Co2RhNi3Cd6 (Immm) by LDA (VWN) → net moment 0.00 μB/formula unit
AlTcTi2 (No. 51) by r2SCAN → total magnetic moment 0.00 μB/formula unit
ThPtSi (P-6m2) by r2SCAN → magnetic moment 0.00 μB/formula unit
RuCd16Hg15O16Se16 (No. 1) by r2SCAN (remark: the magnetic order is undecided) → net magnetic moment 0.75 μB/formula unit